Computed values

crystal	space group	case	theory	result
mercuric selenide	#62	-2.25% biaxial strain in the (100) plane	LDA	total energy per atom referenced to zero strain 6.619 meV atom⁻¹; average in-plane stress (σ_xx + σ_yy)/2 (tensile > 0) -1.874 GPa
hexagonal-diamond germanium	-	-2% uniaxial strain along [1-100]	rSCAN	total energy per atom referenced to zero strain 3.894 meV atom⁻¹; longitudinal stress in uniaxial tension (+) or compression (−) -2.709 GPa
chlorine	#64	+1.5% uniaxial strain along [100]	HSE06+D3	total energy per atom referenced to zero strain -0.003 meV atom⁻¹; longitudinal stress in uniaxial tension (+) or compression (−) 0.102 GPa
Ni8Fe3Mn	#69	+4.5% shear strain between [001] and [010]	MACE-MPA-0 (machine-learned potential)	total energy per atom referenced to zero strain 9.509 meV atom⁻¹; stress in shear 5.994 GPa